DFT results

We ran PBEsol on Y4Zn2Ge2AsN7 (Cm) (close pair) (remark: doubtful: the reference from which the result counts may be unsound) and found that its energy change ΔE on forming the pair from isolated defects is 3.883 eV.

When Hg2Zn6Se5STe2 (P1) (close pair) is calculated with HSE06 (remark: doubtful: the reference from which the result counts may be unsound), the energy change ΔE on forming the pair from isolated defects is -0.079 eV.